formula, space group, case, functional, result
tetragonal Mg-Zr-Bi compound MgZrBi2, P4/mmm, -, r2SCAN+rVV10, absorption cross section per unit volume of a small sphere in water from 400 to 700 nm 15 μm²/μm³; absorption cross section per unit volume of a small sphere in water from 700 to 1350 nm 5.2 μm²/μm³
tetragonal magnesium lanthanum rhodium germanide (MgLaRhGe2), I-4m2, "Ba dopant on a La site, 1 in 5", AM05+SOC, "near-Fermi-level density of states (DOS, window half-width ≈ 0.4 eV) 0.598 states/eV per atom"
tetragonal calcium iridium silicide (CaIrSi3), I4mm, -, r2SCAN meta-GGA, "plasma frequency 4.39 eV; v_F,rms 5.90 ×10⁵ m/s; ρ_0 × λ 15.8 ×10⁻¹⁶ Ω m²; minimum plasma frequency 4.14 eV; ħω_p (max) 4.86 eV; product of bulk resistivity and mean free path (ρ_0λ) along the optimal axis 13.1 ×10⁻¹⁶ Ω m²"
triclinic SrCaYBiO6, P-1, -, r2SCAN meta-GGA, highest polar longitudinal optical phonon frequency 665 1/cm